| Crystal | Space group | Functional | Result |
|---|---|---|---|
| KInS₂ | No. 5 | PET-MAD-S 1.6 (machine-learned potential) | cell volume (16 atoms) 555.3 Å³; volume per atom 34.71 Å³ |
| wurtzite gallium(III) arsenide | - | GFN1-xTB (tight binding) | cell volume 96.25 Å³; number of formula units Z 2 |
| mercury(II) cyanamide | No. 14 | r2SCAN+rVV10 | cell volume 240.3 Å³; number of atoms in the cell 16; volume per atom 15.02 Å³ |
| BaAg₄Te₃ | No. 123 | r2SCAN+rVV10 | cell volume (Z = 1) 217.0 Å³ |
| MnFePt₆ | No. 123 | DFT-PBEsol | cell volume 115.5 Å³; number of atoms in the cell 8 |
| AgCuGa | No. 156 | DFT (r2SCAN) | cell volume 45.05 Å³; number of atoms in the cell 3 |
| Tl₂HgBr₄ | No. 12 | DFT (r2SCAN) | cell volume 488.8 Å³; number of formula units Z 2; volume per atom 34.91 Å³ |
| Ti₃GaC | No. 12 | DFT (r2SCAN) | cell volume (Z = 4) 284.0 Å³ |
| Ag₂CdPbS₄ | No. 121 | DFT (LDA) | cell volume 382.3 Å³; number of formula units Z 2 |
| WP | Fm-3m | MS1 | cell volume 119.7 Å³; number of atoms in the cell 8; volume per atom 14.97 Å³ |
| AuCuIn₂Sn₆ | No. 5 | DFT-PBEsol | cell volume (Z = 2) 476.7 Å³ |
| α-gold monoselenide | No. 12 | optB86b-vdW | cell volume 377.6 Å³; number of atoms in the cell 16 |
| rock-salt NaCl | - | DFT (LDA) | cell volume (Z = 4) 162.9 Å³ |
| In3GaSe3S | P3m1 | PET-OMAD-S+D3(BJ) (machine-learned potential) | cell volume (8 atoms) 204.9 Å³ |
| CaHf₃N₄ | No. 221 | DFT (r2SCAN) | cell volume 96.00 Å³; number of formula units Z 1 |
| Bi₂Sb₄Te₉ | No. 164 | PET-MAD-S 1.6+D3(BJ) (machine-learned potential) | cell volume 503.8 Å³; number of atoms in the cell 15 |
| LiAlTiO4 | Imma | DFT (r2SCAN) | cell volume 273.0 Å³; number of formula units Z 4; volume per atom 9.750 Å³ |
| Ba₄PdIn₂O₈ | No. 139 | DFT (r2SCAN) | cell volume 508.2 Å³; number of atoms in the cell 30 |
| Sn5Si7 | Cm | PET-OMat-S (machine-learned potential) | cell volume (Z = 2) 631.3 Å³ |
| Tm₂CdS₄ thiospinel | - | B3LYP | cell volume 1427 Å³; number of atoms in the cell 56 |
| Ti₂Ag₂O | No. 164 | DFT (r2SCAN) | cell volume 71.60 Å³; number of atoms in the cell 5 |
| Ca6VS8 | Fm-3m | DFT-PBEsol | cell volume 1365 Å³; number of atoms in the cell 60; volume per atom 22.75 Å³ |
| CSe2 | P42/mnm | r2SCAN+rVV10 | cell volume 179.6 Å³; number of atoms in the cell 6 |
| gallium(III) phosphide | No. 136 | GFN1-xTB (tight binding) | cell volume (Z = 4) 189.5 Å³ |
| CuTeSe3 | P-1 | r2SCAN+rVV10 | cell volume (Z = 2) 271.2 Å³ |
| GdYZr₃N₅ | No. 160 | DFT (r2SCAN) | cell volume (hexagonal axes, 30 atoms) 392.4 Å³ |
| calcium titanium oxide | No. 161 | MACE-MPA-0 (machine-learned potential) | cell volume (hexagonal axes, 30 atoms) 351.8 Å³ |
| niobium phosphide | No. 187 | DFT-PBE | cell volume 32.25 Å³; number of atoms in the cell 2 |
| Tl3Sr2NpSe6 | C2/m | r2SCAN+rVV10 | cell volume 734.9 Å³; number of formula units Z 2 |
| PtS2 | R-3m | rev-vdW-DF2 | cell volume (hexagonal axes, Z = 6) 342.9 Å³; volume per atom 19.05 Å³ |
| CaFe2WSb(PO4)6 | P1 | r2SCAN+U | cell volume (35 atoms) 451.2 Å³ |
| BaMn₅O₆ | No. 157 | r2SCAN+U | cell volume (12 atoms) 176.6 Å³ |